Task: estimate the hybrid DFT (HSE06) result for a substitutional Ca impurity at the Ba site (site 2 of 2) in trigonal barium iron aluminum oxide (Ba₃Fe₂AlO₉) in P3̄m1 (substituted fraction x = 1/9) (remark: doubtful: it includes the strain energy of another functional's geometry).
Answer: substitutional energy -0.60 eV

Task: estimate the DFT (r2SCAN) result for tetragonal magnesium titanium rhodium boride (Mg₂TiRh₅B₂) in P4/mbm.
Answer: abs(C_Q) for Ti 15.9 MHz, highest pure quadrupole resonance frequency of titanium 3.41 MHz, principal component of the electric field gradient at the boron site -0.19 ×10²¹ V/m², asymmetry parameter of the electric field gradient at B 0.79, abs(C_Q) for B 0.189 MHz and highest pure quadrupole resonance frequency of boron 0.104 MHz

Task: estimate the DFT (LDA) result for Cr3Si-type Mo₃Sn (-2% equibiaxial strain in (001)).
Answer: density of states within about 0.2 eV of the Fermi energy 0.598 states/eV per atom

Q: What does r2SCAN+rVV10 give for the AlSb(111)B (F4̄3m)/Ga₂O₃(0001) (R3̄c) interface?
A: The work of separation is 1.94 J/m², the shortest interfacial contact distance is 1.76 Å and the potential step due to the interface dipole is 0.655 eV.